## Ni3Zn (Pm-3m)
DFT (PBEsol) results
cell volume V (Z = 1): 43.55 Å³
volume per atom: 10.89 Å³

## AuAg (Pmma)
SevenNet-l3i5 (machine-learned potential) results
cell volume V: 72.42 Å³
number of formula units Z: 2
volume per atom: 18.11 Å³

## Sc6C (P-31m, trigonal)
MS0 results
cell volume V: 158.0 Å³
number of atoms in the cell: 7

## Sc3CoC4 (Immm, orthorhombic)
DFT-LDA results
cell volume V: 169.0 Å³
number of formula units Z: 2

## vacancy-ordered double perovskite Cs2SnBr6 (Fm-3m, cubic)
DFT-LDA results
cell volume V (36 atoms): 1166 Å³
volume per atom: 32.38 Å³

## CsPbI2Cl (P4/mmm, tetragonal)
PBE+D3(BJ) results
cell volume V: 225.6 Å³
number of formula units Z: 1

## face-centered cubic Ru
DFT (PBEsol) results
cell volume V (4 atoms): 53.46 Å³

## Ag2MgSiSe4 (Pc)
r²SCAN+rVV10 results
cell volume V (Z = 2): 396.2 Å³

## 4H-SiC
DFT-LDA results
cell volume V (8 atoms): 80.60 Å³
volume per atom: 10.07 Å³

## NaIn7Si4F24 (P-43m, cubic)
PBE0 results
cell volume V: 619.2 Å³
number of formula units Z: 1
volume per atom: 17.20 Å³

## Ba2SrTi3O9 (P3m1, trigonal)
MACE-MPA-0 (machine-learned potential) results
cell volume V: 196.5 Å³
number of formula units Z: 1

## LiCr4N5 (P-1)
r2SCAN meta-GGA results
cell volume V (Z = 2): 171.4 Å³
volume per atom: 8.570 Å³

## LiCrBr4 (I-4)
PET-OMat-S (machine-learned potential) results
cell volume V: 418.7 Å³
number of atoms in the cell: 12

## TaIrCoCu (F-43m, cubic)
MACE-MPA-0 (machine-learned potential) results
cell volume V: 221.9 Å³
number of atoms in the cell: 16

## Hf3SnN (Pm-3m, cubic)
r²SCAN+rVV10 results
cell volume V (Z = 1): 87.85 Å³
volume per atom: 17.57 Å³

## Ba3PdO4 (Immm, orthorhombic)
r²SCAN+rVV10 results
cell volume V: 288.3 Å³
number of formula units Z: 2
volume per atom: 18.02 Å³

## Y6CSb2S3 (C2/m, monoclinic)
SG4 results
cell volume V: 553.7 Å³
number of formula units Z: 2

## CV2 (P-3m1, trigonal)
DFT (PBE) results
cell volume V (Z = 1): 32.79 Å³

## PrCuO3 (R-3c, rhombohedral)
DFT (PBEsol) results
cell volume V (hexagonal axes, 30 atoms): 331.6 Å³
volume per atom: 11.05 Å³

## GeSi2N4 (P2_1/m, monoclinic)
HSE06 hybrid DFT results
cell volume V: 153.7 Å³
number of formula units Z: 2

## CsRbMnHgF6 (P4_2/mmc, tetragonal)
MACE-MPA-0+D3(BJ) (machine-learned potential) results
cell volume V: 356.6 Å³
number of formula units Z: 2

## Sn4PbS3Te2 (R3m)
DFT (PBE) results
cell volume V (hexagonal axes, Z = 3): 856.2 Å³

## CsHSe (P4/nmm, tetragonal)
r2SCAN meta-GGA results
cell volume V: 177.7 Å³
number of formula units Z: 2
volume per atom: 29.62 Å³

## RbIn2AcCl6 (R3, rhombohedral)
r²SCAN+rVV10 results
cell volume V (hexagonal axes): 990.6 Å³
number of atoms in the cell: 30
volume per atom: 33.02 Å³

## Ge2Si (I4/mcm, tetragonal)
r2SCAN meta-GGA results
cell volume V (12 atoms): 212.2 Å³

## Nb3Au (Pm-3n, cubic)
r2SCAN meta-GGA results
cell volume V: 141.9 Å³
number of atoms in the cell: 8

## Ca2TiCoO6 (P4/mmm, tetragonal)
DFT (PBEsol) results
cell volume V (10 atoms): 105.9 Å³

## rhombohedral Bi (R-3m)
SevenNet-l3i5 (machine-learned potential) results
cell volume V (hexagonal axes): 221.4 Å³
number of atoms in the cell: 6

## Sr2AgMg (P4/mmm)
MACE-MPA-0 (machine-learned potential) results
cell volume V (4 atoms): 135.3 Å³

## Tl2TiF6 (P-3m1, trigonal)
PET-OMat-S (machine-learned potential) results
cell volume V (9 atoms): 156.4 Å³
volume per atom: 17.38 Å³

## Sb2O2BrI (P4mm, tetragonal)
DFT-LDA results
cell volume V: 122.5 Å³
number of formula units Z: 1

## α-GaPO4
DFT (PBE) results
cell volume V: 243.5 Å³
number of formula units Z: 3
volume per atom: 13.53 Å³